First-principles data

Li4Ni3Ti5O16 (Cm) by r2SCAN+U (remark: the magnetic order is undecided) => total magnetic moment per formula unit 4.00 μB
gamma′-Ni3Al (Pm-3m) by PBEsol => total spin moment 0.71 μB per formula unit
GaSn4Bi (P-3m1) by r2SCAN => magnetic moment per formula unit 0.00 μB
HgZnSe2 (P3221) by HSE06+D3 => net moment 0.00 μB/formula unit
Co2HfSnO6 (R3) by r2SCAN+U+rVV10 => net magnetic moment 0.00 μB/formula unit
MnAuZn2 (I-4m2) by vdW-DF2 => magnetic moment 3.64 μB/formula unit
SbBrF2 (Pmn21) by r2SCAN+rVV10 => net magnetisation per formula unit 0.00 μ_B
Ti4Mo2HgSb (Pmmm) by r2SCAN => net moment per formula unit 0.00 μB
Ba2SrMgSi2O8 (P-3m1) by r2SCAN => net moment 0.00 μB/formula unit
MnRuP4 (P2/m) by vdW-DF-cx (remark: another spin order may be lower) => net moment per formula unit 0.99 μB
Ag2CuVO4 (I-4) by r2SCAN+rVV10 => total magnetization 0.00 μB per formula unit
Co(SO4)2 (P1) by r2SCAN+U => total magnetic moment 2.33 μB/formula unit